Calculated properties

Zn2STe (R3m), +1.5% biaxial strain in the (0001) plane
functional: DFT (PBE)
E_strained − E_unstrained: 3.948 meV per atom
average in-plane normal stress (+ tensile, − compressive): 1.662 GPa

rocksalt rubidium iodide (Fm3̄m), at 2 gigapascals
functional: DFT (PBE)
computed smallest direct gap: 4.248 eV
experiment: RbI (Fm-3m) at ambient pressure: band gap = 6.37 eV

MnNiBe (P4/nmm)
functional: the learned potential PET-OMATPES, at its own relaxed structure and not DFT's
relaxed volume (MLIP only): 11.36 Å³/atom
MLIP formation energy of the MLIP-relaxed structure: -0.183 eV per atom
ML-predicted energy above hull at the ML-relaxed geometry: 162 meV per atom

CrB-type nickel monoboride
functional: DFT (PBEsol)
computed energy gap: 0.00 eV
experiment: band gap = 0 eV (metallic, no gap)

CaPt2Ge2 (P4/nmm)
functional: r2SCAN meta-GGA
theoretical density: 10.20 g/cm^3
cohesive energy of the solid: 5.07 eV per atom
density of states at the Fermi level: 0.42 per eV per atom

BaRhH₂ (Cmcm)
functional: r²SCAN+rVV10
ΔHf: -0.45 eV per atom

boron nitride (BN) (P6₃/mmc)
functional: r2SCAN meta-GGA
theoretical density: 2.21 g/cm^3
energy relative to the most stable decomposition products: -1242 meV per atom
cohesive energy of the solid: 6.87 eV per atom
experiment: density = 2.25 g/cm³ (layered, graphite-like), cohesive energy = 6.6 eV per atom (hexagonal)

Ta2O3(C2O4)2 (C2/m)
functional: r²SCAN+rVV10
theoretical density: 4.18 g/cm^3
energy relative to the most stable decomposition products: 132 meV per atom
cohesive energy of the solid: 6.53 eV per atom

LiBaLuO3 (Cmcm), temperature: 300
functional: r²SCAN+rVV10
κL along the highest-κ direction at room temperature (r2SCAN, BTE): 7.02 W m⁻¹ K⁻¹
κL,max/κL,min (r2SCAN+vdW, 300 K): 2.5
average lattice thermal conductivity κL at room temperature without isotope scattering (Boltzmann transport equation, r2SCAN): 4.86 W m⁻¹ K⁻¹
mean fractional phonon linewidth ⟨Γ/ω⟩ at room temperature from vdW-corrected r²SCAN: 2.3 %
four-phonon scattering rate of heat-carrying phonons normalized to their total rate at room temperature (Boltzmann equation, r2SCAN functional): 11 %
cutoff MFP giving half of the total lattice thermal conductivity at room temperature by the BTE with the r2SCAN meta-GGA: 13.5 nm

Fe₅Rh₇ (P4/mmm)
functional: r2SCAN meta-GGA
largest atom-resolved magnetic moment: 3.44 μ_B
saturation magnetization: 1.75 T
absolute spin polarisation at the Fermi level: 69 %
energy change from FM to the most stable non-FM ordering: 23 meV per magnetic atom

MgV₂O₄ (I4₁/amd)
functional: r2SCAN meta-GGA
saturation magnetization: 0.00 T

Ba2LuNbO6 (I4/m)
functional: r2SCAN meta-GGA
ΔHf: -3.41 eV per atom

Ra₂ZnTeO₆ (Fm3̄m)
functional: r2SCAN meta-GGA
theoretical density: 8.67 g/cm^3
energy relative to the most stable decomposition products: -6 meV per atom
cohesive energy of the solid: 4.47 eV per atom

DyRh3B2 (P6/mmm)
functional: r²SCAN with the coupling to phonons
γ (r2SCAN): 8.86 mJ/(mol K²)

HfNbMo₄ (F4̄3m)
functional: r2SCAN meta-GGA
theoretical density: 10.35 g/cm^3
energy relative to the most stable decomposition products: 83 meV per atom
cohesive energy of the solid: 5.94 eV per atom
density of states at the Fermi level: 0.56 per eV per atom

ScAu₂FeO₄ (C2/m), ε_biax = -1% in the (001) plane
functional: SevenNet-0 (machine-learned potential)
cell volume per atom: 13.4 Å³/atom

Al(CO₃)(OH) (P2₁)
functional: HSE06 hybrid DFT
ΔHf: -1.91 eV per atom

LiMnPO₅ (C2)
functional: r²SCAN+U
theoretical density: 3.35 g/cm^3

CsIn₅S₈ (C2/m)
functional: r2SCAN meta-GGA
magnetic moment per atom: 0.00 μB/atom

CoCuAl₂ (Fm3̄m), at the lattice parameters of RhCuAl₂
functional: DFT (PBE)
magnetic moment per atom: 0.10 μB/atom

titanium(II) telluride (TiTe) (P6₃/mmc)
functional: r2SCAN meta-GGA
remark: the magnetic order is undecided
largest atom-resolved magnetic moment: 1.33 μ_B
saturation magnetization: 0.00 T
absolute spin polarisation at the Fermi level: 0.0 %

LiMgPt₂ (Fm3̄m)
functional: r2SCAN meta-GGA
r2SCAN electron-phonon resistivity at room temperature in the lowest-resistivity direction: 3.38 micro-ohm cm
r2SCAN electrical resistivity anisotropy ratio (max/min): 1
Ziman resistivity ρe-ph at T = 77 K (r²SCAN): 0.68 micro-ohm cm
r2SCAN phonon-limited TCR at room temperature: 0.36 % per K
Drude relaxation time at room temperature (r2SCAN): 26.8 fs
plasma energy ħω_p (r2SCAN): 7.36 eV

MnNiAs (P4/nmm)
functional: r2SCAN meta-GGA
largest atom-resolved magnetic moment: 3.79 μ_B
saturation magnetization: 0.00 T
absolute spin polarisation at the Fermi level: 0.0 %
energy change from FM to the most stable non-FM ordering: -50.8 meV per magnetic atom

BaSrZrTiO₆ (F4̄3m)
functional: DFT (PBEsol)
total (electronic + ionic) dielectric constant: 167.4